With PBE, we obtain for PrNi<sub>3</sub>Ge<sub>2</sub> [P6/mmm, No. 191] (remark: 4f levels left out) a calculated gap between occupied and unoccupied bands at the sampled k-points (may overestimate the band gap, reported as 0 below 0.1 eV) of 0.00 eV.